Calculated properties

r2SCAN shifted to the HSE06 gap gives alpha-KLuW₂O₈ an absorption threshold for vertical transitions at α = 1 μm⁻¹ of 5.20 eV, a calculated absorption onset relative to the band gap of 0.13 eV, an absorption threshold for vertical transitions at α = 10 μm⁻¹ of 5.36 eV, a linear absorption coefficient (direct transitions, 589 nm) of 0.00 per μm and a maximum theoretical PV efficiency for a 0.5-micrometer-thick absorber (direct absorption only) of 0.0 %.